{"compound": "MoW2S4Se2", "space_group": "Cm", "system": "nanosheet, 2L", "method": "PET-OMat-S+D3(BJ) (machine-learned potential)", "energy of cleavage [J/m²]": 0.55}
{"compound": "CeBiO6I", "space_group": "Pca2_1", "method": "r2SCAN+D4", "formation energy [eV per atom]": -1.80}
{"compound": "TaHg2OF5", "space_group": "P1", "method": "HSE06", "computed band gap [eV]": 4.27}
{"compound": "MoV5Si2", "space_group": "P4_2/nnm", "method": "PBE", "formation energy [eV per atom]": -0.47}
{"compound": "tetragonal Pt2Si", "method": "r²SCAN", "mean density of states in a window of roughly ±0.2 eV centred on EF [states/eV per atom]": 0.234, "mean magnitude of the group velocity on the Fermi surface [10⁵ m/s]": 11.30}
{"compound": "ScAlO3", "space_group": "P3m1", "system": "nanosheet, 1 layer thick", "method": "MACE-MPA-0+D3(BJ) (machine-learned potential)", "energy of cleavage [J/m²]": 1.05}
{"compound": "CaOHCl", "space_group": "P6_3mc", "method": "r2SCAN+rVV10", "ρ_calc [g/cm3]": 2.46, "decomposition energy (negative if stable) [meV atom⁻¹]": -65, "cohesive energy (E_coh) [eV per atom]": 4.58}
{"compound": "RhBe2", "space_group": "Cmcm", "method": "r²SCAN", "formation energy [eV per atom]": -0.59}
{"compound": "IrSe2", "space_group": "Pa-3", "method": "r²SCAN", "computed band gap [eV]": 0.00, "experimental value": "IrSe2 (orthorhombic, Pnma): optical gap 1.0 eV (polycrystal, p-type, approximate value)"}
{"compound": "Ni2ZrAl", "space_group": "Fm-3m", "method": "r²SCAN", "formation energy [eV per atom]": -0.61}
{"compound": "NiKO2", "space_group": "I-42d", "method": "r2SCAN+U", "ρ_calc [g/cm3]": 3.63}
{"compound": "FeSr2O4", "space_group": "I4/mmm", "method": "r²SCAN", "computed band gap [eV]": 0.00}